Q: What does G0W0 from r2SCAN give for Sc3SbTe2 (Immm, #71)?
A: The τe at 2 eV (G₀W₀) is 1.5 fs, the G0W0 electron inelastic scattering length at 2 eV is 0.5 nm, the G0W0 electron inelastic scattering length at 5 eV is 0.8 nm, the G0W0 quasiparticle lifetime of holes 2 eV below the Fermi level is 11.7 fs and the G0W0 hole inelastic mean free path at 2 eV is 5.0 nm.

Q: What does G0W0 from r2SCAN give for Ti2Nb3 (I4/mmm) (start: r²SCAN)?
A: The τe at 2 eV (G₀W₀) is 4.9 fs, the G0W0 electron inelastic scattering length at 2 eV is 2.2 nm, the G0W0 quasiparticle lifetime of holes 2 eV below the Fermi level is 2.7 fs, the G0W0 hole inelastic mean free path at 2 eV is 0.7 nm and the G0W0 electron inelastic scattering length at 5 eV is 0.5 nm.

Task: estimate the G0W0 from r2SCAN result for WGe2 (I4/mmm, #139).
Answer: τe at 2 eV (G₀W₀) 16.3 fs, G0W0 electron inelastic scattering length at 2 eV 10.0 nm, G0W0 electron inelastic scattering length at 5 eV 2.5 nm, G0W0 quasiparticle lifetime of holes 2 eV below the Fermi level 15.9 fs and G0W0 hole inelastic mean free path at 2 eV 6.3 nm